1. Sc₂AgIn [Fm-3m]: r2SCAN meta-GGA Sc-3d N(EF) per eV per Sc atom 1.00, Ag-4d N(EF) per eV per Ag atom 0.064, In-5s N(EF) per eV per In atom 0.006, In-5p N(EF) per eV per In atom 0.088
2. Ni₂AuZn [P4/mmm]: r2SCAN meta-GGA magnetic moment 0.18 μB per atom
3. RbPuSnSe₃ [P2₁/m]: r2SCAN+rVV10 ΔHf -1.33 eV/atom
4. KLa₂NbO₆ [C2/m]: r2SCAN meta-GGA ΔHf -3.29 eV/atom
5. C6H4KNO3 [P21/c]: r2SCAN+rVV10 CBM effective mass 13.00 m0
6. Rb2MnZr3O8 [R3m]: r2SCAN+U shifted to the HSE06 gap direct absorption edge (α = 1 μm⁻¹) 4.47 eV, calculated energy difference ΔE (absorption onset minus band gap) 0.33 eV, direct absorption edge (α = 10 μm⁻¹) 5.65 eV, α_direct at λ = 589 nm 0.00 per μm, η_max of an ideal 0.5 μm thick solar cell (direct transitions only) 0.0 %
7. Ba₃YInS₆ [R-3c]: r2SCAN and r2SCAN+rVV10 wavenumber of the highest-lying longitudinal polar phonon 313 cm^-1
8. YZrZn [Cmcm]: r2SCAN meta-GGA absorptive part ε2 of the interband dielectric function averaged from 800 to 2500 nm 34
9. Lu₂Pd₂Pb [P4/mbm]: r2SCAN meta-GGA width of the photon-energy range with hyperbolic dispersion 0.00 eV, absorptive part ε2 of the interband dielectric function averaged from 800 to 2500 nm 36
10. HfZr2Ru3 [P-3m1]: r2SCAN meta-GGA shear modulus 95.1 GPa, Young's modulus 246 GPa, Poisson's ratio (μ) 0.29, ρ 10.7 g/cm3, B 198 GPa, universal anisotropy index A^U 0.43
11. face-centered cubic Pd, under uniaxial strain of +1.2% in the [110] direction: DFT-LDA density of states within about 0.2 eV of the Fermi energy 2.143 states/eV per atom, average Fermi velocity 3.006 10⁵ m/s, orientationally averaged unscreened plasma frequency 7.664 eV, directionally averaged resistivity–mean free path product 3.952 10⁻¹⁶ Ω m², E_strain 1.036 meV/atom, uniaxial tensile stress (negative in compression) 1.774 GPa; vs experiment: unstrained Pd (Fm-3m): plasma energy = 5.5 eV
12. Mg₃TeSe₂ [Cmc2₁]: r2SCAN+rVV10 ρ 3.51 g/cm3, ΔE vs. competing phases 20 meV/atom, energy of cohesion 3.53 eV/atom
13. La₂Ni₂Zn [Cmmm]: r2SCAN meta-GGA occupation n_3d per Zn atom 9.9, centre of gravity of the occupied Zn 3d states with respect to the Fermi energy -7.13 eV
14. C6H6OS4 [Cc]: r2SCAN+rVV10 energy above the ground-state hull 189 meV/atom, energy of cohesion 4.51 eV/atom, ρ 1.73 g/cm3
15. ZnTl₂SiSe₄ [I-42m]: r2SCAN meta-GGA harmonic average of the effective mass of holes over crystal directions 0.624 m0
16. Cd₃Se₂S [Cc], chlorine-on-selenium substitution: a hydrogen-like model (on r2SCAN+rVV10's band mass) (remark: a hydrogen-like estimate) deepest defect energy level (above the VBM or below the CBM, whichever is closer) 0.02 eV